Calculated properties

monoclinic CaNiPaS4 (No. 11) by r2SCAN => permittivity at 633 nm (ε1) 5.0, permittivity at 633 nm (ε2) 10